DFT (r2SCAN) predicts that tetragonal yttrium zirconium arsenide (YZrAs) in P4/nmm, No. 129 has a mean Bader atomic volume of yttrium of 18.0 Å³, a mean Bader atomic volume of zirconium of 18.8 Å³ and a mean Bader atomic volume of arsenic of 30.5 Å³.

r2SCAN+rVV10 gives La5BiSe4 in Immm an elastic modulus c44 of 19.3 GPa, an elastic modulus c55 of 77.8 GPa and an elastic modulus c66 of 18.7 GPa.

hybrid DFT (HSE06) predicts that C5H5Br2N in Pca21 has a calculated minimum direct band gap of 3.59 eV and a calculated E_g^SOC of 3.51 eV.

a search for hops corrected in HSE06 (with a learned potential, which alone relaxed some or all structures) predicts that Ba3SiO5 in I4/mcm has an energy barrier for interstitial hydrogen migration in three dimensions with the HSE06 hybrid functional of 1.081 eV.

hybrid DFT (HSE06) predicts that an orthorhombic Co2Ni2GeSi3(1 1 0) slab in Fmm2, No. 42 (6.6 Å film) (remark: doubtful: it includes the strain energy of another functional's geometry) has an E_surf of 1.1 J m-2.

r2SCAN+rVV10 predicts that orthorhombic (H3O)SO3F in Pnma, No. 62 has a F 2p electron count per atom (filled states) of 5.4 and a centroid of the occupied F 2p PDOS (E_VBM = 0) of -4.72 eV.

r2SCAN+rVV10 predicts that triclinic C12H14N4O3 in P-1, No. 2 has a volume of 9 Å3/atom.

DFT (r2SCAN) predicts that orthorhombic intermetallic Y6Co2Ru in Immm, No. 71 has a density of states at the Fermi level of 0.72 per eV per atom.

r2SCAN+rVV10 gives Sr4Bi2N in Cmmm an average interband dielectric loss factor ε″ over the 800–2500 nm band of 6.7.

r2SCAN+rVV10 shifted to the HSE06 gap predicts that K2Ag2HgCl6 in C2/m has a refractive index (589 nm, 48° from c) of 1.86, a refractive index n_b at 589 nm of 1.88 and a refractive index n at 29° from [100] (λ = 589 nm) of 1.90.

HSE06 with spin–orbit coupling predicts that electrons in TeO2 in C2/c has a maximum PF/τ at 300 K of 7.1 ×10¹⁰ W/(m K² s), a maximum PF/τ at 600 K of 23 ×10¹⁰ W/(m K² s) and a maximum PF/τ at 900 K of 48 ×10¹⁰ W/(m K² s).

DFT (r2SCAN) predicts that orthorhombic intermetallic Sr2Ir2Zn in Immm, No. 71 has a ΔH_f of -0.4 eV atom⁻¹.

r2SCAN with spin–orbit coupling predicts that tetragonal intermetallic Nb2FePdSn2 in I-42d, No. 122 (remark: The undoped crystal's own electrons and holes change the coefficient by 10 μV/K or more up to 10¹⁹ per cm³ at 600 K and up to 10²⁰ at 900 K, and the second set's often at heavier doping and lower temperature too. Those values, of which some even have their sign reversed, hang on the gap, and on giving electrons and holes the same relaxation time. HSE06 gives these bands a gap of 0.81 eV) has an intrinsic thermopower at 600 K of -119 μV/K and an intrinsic thermopower at 900 K of -88 μV/K.

DFT (r2SCAN) gives trigonal cobalt silicide (Co3Si2) in P-3m1, No. 164 an elastic modulus c11 of 398 GPa, an elastic modulus c12 of 153 GPa, an elastic modulus c13 of 126 GPa, an elastic modulus c33 of 391 GPa, an elastic modulus c44 of 111 GPa and an elastic modulus c14 of -1.8 GPa.

DFT (r2SCAN) gives tetragonal sodium praseodymium molybdenum oxide (NaPrMo2O8) in I-4, No. 82 a shear modulus μ of 35 GPa and an E of 92 GPa.

DFT (r2SCAN) gives triclinic bismuth ruthenium oxide (Bi23RuO37) in P1, No. 1 a ΔH_f of -1.3 eV atom⁻¹.

DFT (r2SCAN) gives hexagonal palladium copper germanide (PdCu6Ge) in P-6m2, No. 187 an electronic DOS in a window of about ±0.2 eV centered on the Fermi energy of 0.277 states/eV per atom.

hybrid DFT (HSE06) gives Na5Pr4Ge4O16F in I-4 an electronic dielectric constant of 3.06, a n of 1.75, a n_max − n_min of 0.022, a sub-gap reflectivity R of 0.074 and an electronic polarisability of 40.8 Å³ per formula unit.

r2SCAN with spin–orbit coupling predicts that hole carriers in orthorhombic BaUSi2O8 in Cmcm, No. 63 (remark: The holes are so heavy that they may hop rather than move in bands, which the calculation assumes) has a S at carrier concentration 1e+18 cm⁻³ and T = 300 K of 746 μV/K, a S at carrier concentration 1e+19 cm⁻³ and T = 300 K of 548 μV/K, a S at carrier concentration 1e+20 cm⁻³ and T = 300 K of 350 μV/K and a S at carrier concentration 1e+21 cm⁻³ and T = 300 K of 154 μV/K.

r2SCAN+rVV10 predicts that P-6m2 WC (10-10)/P4_2/mnm GeO2 (100) has a minimum distance across the interface d_min of 2.10 Å and an interfacial dipole energy of -1.85 eV.

DFT (r2SCAN) predicts that TiIrGa2 in Cmcm has an interband contribution to ε_2 at 0.5 eV of 40, an interband contribution to ε_2 at 0.75 eV of 31, an interband contribution to ε_2 at 1 eV of 38, an interband contribution to ε_2 at 1.25 eV of 40, an interband contribution to ε_2 at 1.5 eV of 27 and an interband contribution to ε_2 at 2 eV of 20.

DFT (r2SCAN) gives the (11-20) facet of rhombohedral hafnium zirconium molybdenum carbide (HfZr2MoC4) in R3m, No. 160 (8.1 Å film) an electron work function of 3.4 eV.

r2SCAN+U gives NiIrTeO6 in P-31c (at 600 K) an ω at 50% κ_ph accumulation of 64 1/cm and an ω at 90% κ_ph accumulation of 176 1/cm.

PBEsol+DMFT predicts that B20 MnSi (+1% biaxial strain in the (110) plane, other dimensions held) has a largest long-lived d-shell local moment in the paramagnetic state of 0.719 μ_B, a largest instantaneous d-shell moment m_inst of 1.989 μ_B and a quasiparticle mass enhancement of 1.880.

DFT-PBEsol gives hexagonal NaCaAt3 in P6_3/mmc, No. 194 (at 3 GPa) a volume of 39 Å3/atom.

r2SCAN shifted to the HSE06 gap with spin–orbit coupling gives rhombohedral NaLaPo2 in R-3m, No. 166 a refractive index n (λ → ∞) of 2.83, an electronic dielectric constant of 8.02, a refractive index n (λ = 589 nm) of 4.05, a long-wavelength birefringence of 0.199, a birefringence value (Δn) at λ = 589 nm of 0.713 and a direct-transition absorption onset at α = 1 × 10⁴ cm⁻¹ of 2.02 eV.

DFT (r2SCAN) predicts that hexagonal uranium manganese antimonide (U3MnSb5) in P6_3/mcm, No. 193 has a density of states at the Fermi level of 0.53 per eV per atom.

hybrid DFT (HSE06) gives monoclinic C16H12N2 in P2_1/c, No. 14 a calculated minimum direct band gap of 2.95 eV and a calculated E_g^SOC of 2.95 eV.

vdW-DF-cx gives monoclinic BaSbSeS2 in P2_1/c, No. 14 a D_calc of 4.91 g/cc, an energy relative to competing phases of 31 meV/atom and a density of states at the Fermi level of 0.28 per eV per atom.

DFT (r2SCAN) predicts that monoclinic intermetallic V4W4Mo3 in C2/m, No. 12 has a lightness in the CIE L*a*b* color space of 80, a CIELAB a* of 1, a CIELAB b* (+ yellow, − blue) of 1 and a CIELAB chroma of 1.

r2SCAN with independent particles and r2SCANh's gap, where absorption reaches 1 per μm gives triclinic lithium thallium niobium oxide (Li3TlNb8O22) in P1, No. 1 (gap: own, wavelength: 589, thickness: 500) (remark: by direct transitions alone, 0.14 eV above the indirect gap) an absorption onset (α = 1 μm⁻¹) of 3.33 eV.

DFT (r2SCAN) gives VW2Al in P42/mmc an interband contribution to ε_2 at 0.5 eV of 80, an interband contribution to ε_2 at 0.75 eV of 60, an interband contribution to ε_2 at 1 eV of 48, an interband contribution to ε_2 at 1.25 eV of 42, an interband contribution to ε_2 at 1.5 eV of 39 and an interband contribution to ε_2 at 2 eV of 28.